Calculated properties

According to r2SCAN with HSE06 band edges, In on the P site (InP) in orthorhombic Ca3InP3 (Pnma, #62) (Wyckoff position 4c at (0.05, 0.25, 0.37), growth conditions giving the defect its lowest formation energy) has an E_f(q = -2, E_F = E_VBM) of 4.20 eV.

At the HSE06 with spin–orbit coupling level, the junction between In0.6875Al0.3125P and In0.625Al0.375As0.1875P0.8125, (001) orientation, at the in-plane lattice constant of InP shows an electron barrier from In0.6875Al0.3125P into In0.625Al0.375As0.1875P0.8125 of -0.003 eV, a hole barrier from In0.6875Al0.3125P into In0.625Al0.375As0.1875P0.8125 of -0.044 eV, a calculated energy gap of In0.6875Al0.3125P of 1.835 eV and a calculated energy gap of In0.625Al0.375As0.1875P0.8125 of 1.788 eV.

According to r2SCAN with spin–orbit coupling, conduction electrons in tetragonal Ag2GeP2 (I-42d, #122) (remark: The undoped crystal's own electrons and holes change the coefficient by 10 μV/K or more up to 10¹⁹ per cm³ at 300 K, up to 10¹⁹ at 600 K and up to 10²⁰ at 900 K, and the second set's often at heavier doping and lower temperature too. Those values hang on the overlap, and on giving electrons and holes the same relaxation time. r2SCAN can close a real gap. HSE06 gives these bands a gap of 0.19 eV) has a 300 K Seebeck coefficient when doped to 1e+18 carriers per cubic centimeter of -10 μV K⁻¹, a 300 K Seebeck coefficient when doped to 1e+19 carriers per cubic centimeter of -67 μV K⁻¹ and a 300 K Seebeck coefficient when doped to 1e+20 carriers per cubic centimeter of -38 μV K⁻¹.

At the r2SCAN level, orthorhombic CoPd2Te2 (Ibam, #72) (remark: the magnetic order is undecided) shows a total magnetic moment per atom of 0.0 μB/atom.

At the r2SCAN+rVV10 level, orthorhombic Cs2LiCuCl4 (Fddd, #70) shows a Bader volume averaged over Cs sites of 37.6 Å3, a Bader volume averaged over Li sites of 3.4 Å3, a Bader volume averaged over Cu sites of 14.6 Å3 and a Bader volume averaged over Cl sites of 33.2 Å3.

At the r2SCAN+rVV10 level, the tetragonal Hf2Co2In (100) surface (P4/mbm, #127) (3.5 Å slab) shows a workfunction of 3.5 eV.

According to HSE06, trigonal AuSbAs (P3m1, #156) has a softest optical mode frequency at q = 0 (negative if unstable) of 92.11 cm⁻¹.

According to PBEsol, cubic MgZnSi (F-43m, #216) has an electron-phonon resistivity at 300 K of 17 micro-ohm cm.

At the PET-MAD-S 1.6 (machine-learned potential) level, rhombohedral In2Al5As6Sb (R3m, #160) shows an elastic stiffness c44 of 29.46 GPa, a polycrystalline Poisson's ratio ν (Hill average) of 0.275, a Vickers hardness predicted by an empirical model of 4.924 GPa, a longitudinal sound velocity v_l (polycrystalline) of 4.887 km s⁻¹, a speed of sound (shear waves, polycrystal) of 2.721 km s⁻¹ and an elastic Debye temperature θ_D of 307.7 K.

According to r2SCAN+rVV10, monoclinic TlPbOI (C2/m, #12) has a bulk modulus B of 23 GPa.

According to r2SCAN, monoclinic Ag3BiF6 (P21/c, #14) has a Bi-site V_zz of 6.50 ×10²¹ V/m², an asymmetry parameter of the electric field gradient at Bi of 0.50, a size of the Bi NMR quadrupolar coupling C_Q of 66.4 MHz and a highest Bi NQR frequency of 10.8 MHz.

According to r2SCAN, orthorhombic La5Y3 (Cmmm, #65) has a second-order elastic constant C11 of 39.4 GPa, a second-order elastic constant C12 of 24.0 GPa, a second-order elastic constant C13 of 24.7 GPa, a second-order elastic constant C22 of 41.9 GPa, a second-order elastic constant C23 of 21.3 GPa and a second-order elastic constant C33 of 44.0 GPa.

According to r2SCAN, trigonal ordered Mg0.25Cd0.75S (P3m1, #156) ([0001] axis strained uniaxially by +1.5%) has a softest optical mode frequency at q = 0 (negative if unstable) of 35.85 cm⁻¹, an average electronic part of the relative permittivity of 4.935 and a mean long-wavelength refractive index of 2.222.

According to HSE06, B4CO4 (I-4) has a calculated E_gap of 7.1 eV.

According to r2SCAN, monoclinic La3AuAl3 (C2/m, #12) has a formation energy per atom of -0.6 eV atom⁻¹.

At the rev-vdW-DF2 level, IrS2 (P42/mnm) shows a softest optical mode frequency at q = 0 (negative if unstable) of -113.4 cm⁻¹.

According to r2SCAN, hexagonal Nb2GeB (P63/mmc, #194) has a size of the Ge NMR quadrupolar coupling C_Q of 67.7 MHz, a highest Ge NQR frequency of 11.3 MHz, a B-site V_zz of -0.13 ×10²¹ V/m², an asymmetry parameter of the electric field gradient at B of 0.00, a size of the B NMR quadrupolar coupling C_Q of 0.126 MHz and a highest B NQR frequency of 0.063 MHz.

At the r2SCAN+rVV10 level, orthorhombic BaSrRhP (Amm2, #38) shows a real part of the dielectric function at 633 nm of 11 and an imaginary part of the dielectric function at 633 nm of 21.

According to r2SCAN, La3Y2NbN6 (C2/m) has a R(450 nm) of 25 %, a R(550 nm) of 24 %, a R(633 nm) of 15 % and a R(650 nm) of 13 %.

At the r2SCAN level, tetragonal Ca4Sn2F (I4/mmm, #139) shows a formation energy per atom of -1.4 eV atom⁻¹.

At the r2SCAN level, orthorhombic Zr3Al5 (Cmcm, #63) shows a bare plasma frequency ω_pl of 2.99 eV, an rms electron group velocity at E_F of 4.39 ×10⁵ m/s, a resistivity–mean free path product (ρλ) of 25.5 ×10⁻¹⁶ Ω m², a plasma frequency along the direction where it is lowest of 2.64 eV, a maximum Drude plasma frequency of 3.30 eV and a ρλ product along the best axis of 22.6 ×10⁻¹⁶ Ω m².

According to r2SCAN+rVV10, AgIn4SbSe8 (R3m) has an electronic density of states N(E_F) with SO coupling of 0.08 per eV per atom.

At the r2SCAN level, monoclinic Hf8FeCo2 (C2/m, #12) shows a DOS at E_F of 0.61 per eV per atom.

According to r2SCAN with HSE06 band edges, Ga on Al's site in FeAl3 (P42/mnm) (site 4c at 0 0.5 0, in the growth that favours it most) (remark: Its formation energy is below zero at every Fermi level, so either the crystal takes up this defect in bulk, or a competing phase that would limit it isn't listed) has a defect formation enthalpy with the Fermi energy at midgap of -0.11 eV.